Simulation summary

Bi3Sr (space group Immm, orthorhombic) / r2SCAN+rVV10 / unit-cell volume 258.2 Å³ / number of atoms in the cell 8
D022 Ni3Nb / OFR2 / unit cell volume (Z = 2) 95.50 Å³
hafnium trisulfide (HfS3) (space group P2_1/m, monoclinic) / HSE06+D3 / cell volume 156.4 Å³ / number of atoms in the cell 8
RuCoSrP2 (space group I-4m2, tetragonal) / r2SCAN / unit cell volume 174.8 Å³ / number of atoms in the cell 10
VBaKO4 (space group Pnma, orthorhombic) / PBE0 / cell volume 479.6 Å³ / number of formula units Z 4 / volume per atom 17.13 Å³
Fr2MoAgI6 (space group Fm-3m) / optB88-vdW / volume of the conventional unit cell 1600 Å³ / number of atoms in the cell 40
PbRhZrLi (space group F-43m, cubic) / PET-OMat-S (machine-learned potential) / cell volume V 283.0 Å³ / number of atoms in the cell 16
BaCs2Te2 (space group Ibam, orthorhombic) / PBEsol / volume of the conventional unit cell (20 atoms) 1108 Å³ / volume per atom 55.38 Å³
SnZn5Ca3Li3 (space group Imm2, orthorhombic) / PET-MAD-S 1.6 (machine-learned potential) / volume of the conventional unit cell (Z = 2) 507.8 Å³ / volume per atom 21.16 Å³
gallium(III) sulfide (Ga2S3) (space group Cm, monoclinic) / SevenNet-0 (machine-learned potential) / cell volume V 500.3 Å³ / number of atoms in the cell 20 / volume per atom 25.02 Å³
NaKGeO3 (space group Pna2_1, orthorhombic) / r2SCAN / unit-cell volume 349.4 Å³ / number of formula units Z 4
GeGa2Te4 (space group I-4m2) / PET-OMat-S (machine-learned potential) / volume of the unit cell 399.4 Å³ / number of formula units Z 2 / volume per atom 28.53 Å³
Zr2B2C (space group R-3m, rhombohedral) / r2SCAN / unit cell volume (hexagonal axes) 171.3 Å³ / number of atoms in the cell 15
Sn2La3Ca (space group P-3m1, trigonal) / PET-MAD-S 1.6 (machine-learned potential) / unit cell volume 188.9 Å³ / number of atoms in the cell 6 / volume per atom 31.49 Å³
PdCs2TeSe (space group Pmc2_1, orthorhombic) / PBEsol / cell volume V 338.9 Å³ / number of formula units Z 2 / volume per atom 33.89 Å³
IrLi6O6 (space group R-3, rhombohedral) / r2SCAN / cell volume (hexagonal axes) 361.1 Å³ / number of atoms in the cell 39 / volume per atom 9.260 Å³
SiGe2C (space group R3m, rhombohedral) / PBEsol / cell volume V (hexagonal axes) 184.7 Å³ / number of formula units Z 3
cubic perovskite rubidium manganese fluoride / PET-OMat-S+D3(BJ) (machine-learned potential) (remark: not the ground state) / volume of the conventional unit cell (5 atoms) 78.60 Å³
ZnPt2Cr (space group P4/mmm, tetragonal) / PBEsol / volume of the unit cell (Z = 1) 55.12 Å³
Zr2SiGeO8 (space group I-4m2) / rigid-ion Morse (force field) / cell volume V 272.9 Å³ / number of formula units Z 2
LiNbO3-type MgTiO3 (space group R3c) / r2SCAN / volume of the unit cell (hexagonal axes) 305.4 Å³ / number of formula units Z 6 / volume per atom 10.18 Å³
PtBa (space group Pm-3m, cubic) / r2SCAN / unit cell volume (2 atoms) 56.12 Å³ / volume per atom 28.06 Å³
In4AuCoSr2 (space group Amm2, orthorhombic) / r2SCAN+rVV10 / unit cell volume 388.7 Å³ / number of atoms in the cell 16 / volume per atom 24.29 Å³
PtTaS4 (space group P2/m, monoclinic) / PBE+D3(BJ) / conventional cell volume 114.5 Å³ / number of formula units Z 1
CaSiHF7 (space group Cm, monoclinic) / r2SCAN+rVV10 / conventional cell volume (20 atoms) 240.8 Å³ / volume per atom 12.04 Å³
CdCs2SbH (space group P2_1/m, monoclinic) / PBEsol / unit cell volume 367.9 Å³ / number of formula units Z 2
TaAgAl (space group P4/nmm) / r2SCAN+SOC / volume of the conventional unit cell 102.4 Å³ / number of formula units Z 2
NiPb2TeO6 (space group R-3, rhombohedral) / r2SCAN+U / unit cell volume (hexagonal axes) 381.9 Å³ / number of atoms in the cell 30
orthorhombic AgCsCl2 / r2SCAN / conventional cell volume (Z = 4) 479.9 Å³ / volume per atom 30.00 Å³
GaInN2 (space group Cm, monoclinic) / GFN1-xTB (tight binding) / unit cell volume 238.8 Å³ / number of formula units Z 4 / volume per atom 14.92 Å³
GaTlCs2F6 (space group Fm-3m, cubic) / PET-OMAD-S (machine-learned potential) / cell volume V 758.7 Å³ / number of atoms in the cell 40 / volume per atom 18.97 Å³
Rh5Ir4 (space group I4/mmm, tetragonal) / r2SCAN / conventional cell volume (18 atoms) 250.8 Å³ / volume per atom 13.93 Å³